Computed values

Calculations on Cs2Bi3 (space group Fmmm) with r²SCAN+rVV10 yield an E above hull of 18 meV per atom, an atomisation energy per atom of 2.27 eV atom⁻¹, a density of states at the Fermi level of 0.05 per eV per atom, a bare Sommerfeld coefficient of 0.60 mJ/(mol K²), a ρ_calc of 6.41 g/cm³ and a ΔHf (incl. SOC) of -0.465 eV atom⁻¹.
With r²SCAN, harmonic, at constant volume, we obtain for La2Si3O9 (space group P63/m) an isochoric heat capacity at 298 K from r2SCAN harmonic lattice dynamics of 237 J/(mol K).
Calculations on LaYRh2B2N2 (space group P4mm) with DFT-r2SCAN yield an E above hull of 34 meV per atom, an atomisation energy per atom of 6.36 eV atom⁻¹, a density of states at the Fermi level of 0.21 per eV per atom, a bare Sommerfeld coefficient of 4.08 mJ/(mol K²) and a ρ_calc of 7.49 g/cm³.
Calculations on BaNiPb3 (space group I4mm) with PBEsol+DMFT yield a Sommerfeld coefficient of 4.920 mJ/(mol K²).
With DFT-PBEsol, we obtain for beta-zirconium monosilicide (ZrSi) a lowest optical phonon frequency at Γ (imaginary shown as negative) of 162.5 cm-1, a mean linear expansion coefficient α at room temperature of 7.122 ppm/°C, a macroscopic Grüneisen parameter at room temperature of 1.532, a heat capacity at constant pressure (300 K) of 44.42 J/(mol K) and a third-law entropy at 298.15 K of 47.42 J/(mol K). In the lab, ZrSi (phase not stated) shows a linear thermal expansion coefficient of 8.3 10⁻⁶/K.
With DFT-r2SCAN, we obtain for Ni2SnSe3 (space group P-3m1) an E above hull of 37 meV per atom, an atomisation energy per atom of 3.71 eV atom⁻¹, a density of states at the Fermi level of 0.35 per eV per atom, a bare Sommerfeld coefficient of 4.92 mJ/(mol K²), a ρ_calc of 6.79 g/cm³ and a ΔHf (incl. SOC) of -0.344 eV atom⁻¹.
With DFT-r2SCAN, we obtain for BaMg8Al4 (space group I4/mmm) an E above hull of 15 meV per atom, an atomisation energy per atom of 2.41 eV atom⁻¹, a density of states at the Fermi level of 0.37 per eV per atom, a bare Sommerfeld coefficient of 11.4 mJ/(mol K²) and a ρ_calc of 2.51 g/cm³.
Calculations on Ni3ZrS3 (space group R-3) with DFT-r2SCAN yield an E above hull of 72 meV per atom, an atomisation energy per atom of 4.94 eV atom⁻¹, a density of states at the Fermi level of 0.23 per eV per atom, a bare Sommerfeld coefficient of 3.78 mJ/(mol K²) and a ρ_calc of 5.79 g/cm³.
Calculations on YNiRhSn (space group F-43m) with DFT-r2SCAN yield an E above hull of 131 meV per atom, an atomisation energy per atom of 4.96 eV atom⁻¹, a density of states at the Fermi level of 0.51 per eV per atom, a bare Sommerfeld coefficient of 4.84 mJ/(mol K²), a ρ_calc of 8.76 g/cm³ and a ΔHf (incl. SOC) of -0.589 eV atom⁻¹.
Calculations on ZrCoZn5 (space group P4/mmm) with DFT-r2SCAN yield an E above hull of 98 meV per atom, an atomisation energy per atom of 2.67 eV atom⁻¹, a density of states at the Fermi level of 0.29 per eV per atom, a bare Sommerfeld coefficient of 4.90 mJ/(mol K²) and a ρ_calc of 7.16 g/cm³.
With r²SCAN+rVV10, we obtain for tantalum(IV) selenide (TaSe2) (space group R-3m) a constant-volume heat capacity at 50 K of 23.1 J/(mol K), a constant-volume heat capacity at 100 K of 49.5 J/(mol K), a constant-volume heat capacity at 200 K of 66.6 J/(mol K) and a constant-volume heat capacity at 298 K of 71.1 J/(mol K).
With PBEsol+DMFT, we obtain for Sc3Ru3Ge2Si (space group P-62m) a Sommerfeld coefficient of 6.921 mJ/(mol K²).
Calculations on La2Ni4PtGe3 (space group P-4m2) with DFT-r2SCAN yield an E above hull of 60 meV per atom, an atomisation energy per atom of 5.04 eV atom⁻¹, a density of states at the Fermi level of 0.71 per eV per atom, a bare Sommerfeld coefficient of 16.7 mJ/(mol K²), a ρ_calc of 8.94 g/cm³ and a ΔHf (incl. SOC) of -0.656 eV atom⁻¹.
Calculations on Co2SeS (space group P2) with r²SCAN+rVV10 yield an E above hull of 126 meV per atom, an atomisation energy per atom of 4.21 eV atom⁻¹, a density of states at the Fermi level of 0.48 per eV per atom, a bare Sommerfeld coefficient of 4.52 mJ/(mol K²) and a ρ_calc of 5.42 g/cm³.
With DFT-r2SCAN, we obtain for BaCa5 (space group P-62m) an atomisation energy per atom of 2.08 eV atom⁻¹, a density of states at the Fermi level of 0.50 per eV per atom, a bare Sommerfeld coefficient of 7.02 mJ/(mol K²) and a ρ_calc of 2.01 g/cm³.
With DFT-r2SCAN, we obtain for Y2CuAl3 (space group P63/mmc) an E above hull of 33 meV per atom, an atomisation energy per atom of 4.32 eV atom⁻¹, a density of states at the Fermi level of 0.50 per eV per atom, a bare Sommerfeld coefficient of 7.02 mJ/(mol K²) and a ρ_calc of 4.64 g/cm³.
Calculations on TlCr2OsO8 (space group Cmmm) with r²SCAN+U yield an E above hull of 110 meV per atom, a density of states at the Fermi level of 0.31 per eV per atom, a bare Sommerfeld coefficient of 8.6 mJ/(mol K²), a ρ_calc of 7.84 g/cm³ and a ΔHf (incl. SOC) of -1.521 eV atom⁻¹.
Calculations on Ti2FeRh2CuAl2 (space group P-4m2) with DFT-r2SCAN yield an E above hull of 12 meV per atom, an atomisation energy per atom of 5.20 eV atom⁻¹, a density of states at the Fermi level of 0.47 per eV per atom, a bare Sommerfeld coefficient of 8.88 mJ/(mol K²) and a ρ_calc of 7.26 g/cm³.
With DFT-r2SCAN, we obtain for Zr3Rh3Zn2 (space group P63/mcm) an E above hull of 99 meV per atom, an atomisation energy per atom of 5.21 eV atom⁻¹, a density of states at the Fermi level of 0.69 per eV per atom, a bare Sommerfeld coefficient of 12.96 mJ/(mol K²) and a ρ_calc of 8.66 g/cm³.
Calculations on CuAu4Zn4 (space group I4/mmm) with DFT-r2SCAN yield an E above hull of 39 meV per atom, an atomisation energy per atom of 2.78 eV atom⁻¹, a density of states at the Fermi level of 0.27 per eV per atom, a bare Sommerfeld coefficient of 5.67 mJ/(mol K²), a ρ_calc of 13.47 g/cm³ and a ΔHf (incl. SOC) of -0.177 eV atom⁻¹.
Calculations on half-Heusler NbIrSn with DFT-r2SCAN yield a vibrational entropy S_vib at T = 50 K of 8.1 J/(mol K), a vibrational entropy S_vib at T = 100 K of 30.9 J/(mol K), a vibrational entropy S_vib at T = 200 K of 70.8 J/(mol K), a vibrational entropy S_vib at T = 298 K of 98.4 J/(mol K), a vibrational entropy S_vib at T = 600 K of 149.1 J/(mol K) and a vibrational entropy S_vib at T = 1000 K of 186.9 J/(mol K).
With DFT-r2SCAN, we obtain for Ti5Nb5P6 (space group Amm2) an E above hull of 59 meV per atom, an atomisation energy per atom of 5.81 eV atom⁻¹, a density of states at the Fermi level of 0.59 per eV per atom, a bare Sommerfeld coefficient of 22.2 mJ/(mol K²) and a ρ_calc of 6.26 g/cm³.
Calculations on Zr62Ti38 amorphous alloy with DFT-r2SCAN (remark: a learned potential made the glass; some cells are partly ordered) yield a density of states at the Fermi level of 1.2 per eV per atom and a γ_bare of 3.5 ×10⁻⁴ k_B/K per atom.
Calculations on Ti2Ta2Pt4Al5Cu3 (space group Fmm2) with PBEsol+DMFT yield a Sommerfeld coefficient of 28.77 mJ/(mol K²).
Calculations on FeAlSi (space group P4/nmm) (double counting: fixed, bands: pbesol, kelvin: 600) with PBEsol+DMFT at 600 K with a fixed double counting yield a share of the density of states projected onto magnetic ions at the poorer gap edge in dynamical mean-field theory (0 if there is no gap or a wide band sets it) of 0.00 % and an electronic heat capacity coefficient by DMFT of 4.5 mJ/(mol K²).
Calculations on HfRu2In (space group P4/mmm) with PBEsol+DMFT yield a Sommerfeld coefficient of 5.616 mJ/(mol K²).
Calculations on Mg2In5Ga (space group Cmcm) with DFT-r2SCAN yield an E above hull of 54 meV per atom, an atomisation energy per atom of 2.32 eV atom⁻¹, a density of states at the Fermi level of 0.41 per eV per atom, a bare Sommerfeld coefficient of 7.76 mJ/(mol K²) and a ρ_calc of 6.05 g/cm³.
Calculations on ScTi2Ni9 (space group P4/mmm) with DFT-r2SCAN yield an E above hull of 8 meV per atom, an atomisation energy per atom of 5.04 eV atom⁻¹, a density of states at the Fermi level of 0.44 per eV per atom, a bare Sommerfeld coefficient of 12.4 mJ/(mol K²) and a ρ_calc of 7.92 g/cm³.
With PBEsol+DMFT, we obtain for the (11-20) surface of LiRuO3 (space group R3c) (5.0 Å film) a Sommerfeld coefficient of 12.105 mJ/(mol K²).
With PBEsol+DMFT, we obtain for Sr2Rh4NiSb3 (space group P-4m2) a Sommerfeld coefficient of 26.96 mJ/(mol K²).
With PBEsol+DMFT, we obtain for VRuAgZn (space group F-43m) (on the lattice of VRuRhZn) a Sommerfeld coefficient of 18.132 mJ/(mol K²).
With r²SCAN+rVV10, we obtain for YScTe2 (space group R-3m) an E above hull of 59 meV per atom, an atomisation energy per atom of 4.80 eV atom⁻¹, a density of states at the Fermi level of 0.66 per eV per atom, a bare Sommerfeld coefficient of 6.20 mJ/(mol K²), a ρ_calc of 5.98 g/cm³ and a ΔHf (incl. SOC) of -1.402 eV atom⁻¹.